Simulation summary

Calculations on a neutral Te-site vacancy in In2GeTe (I-42d, tetragonal) with r2SCANh yield a total magnetic moment difference (cell with one vacancy minus perfect cell) of 0.00 Bohr magnetons.
With DFT-r2SCAN, we obtain for a neutral Mn-site vacancy in SmMnSb2 (P4/nmm, tetragonal) (remark: 4f moments left out) a total magnetic moment difference (cell with one vacancy minus perfect cell) of 3.93 Bohr magnetons.
Calculations on a neutral Pt-site vacancy in MnPt3 (I4/mmm, tetragonal) with DFT-r2SCAN yield a total magnetic moment difference (cell with one vacancy minus perfect cell) of 1.04 Bohr magnetons.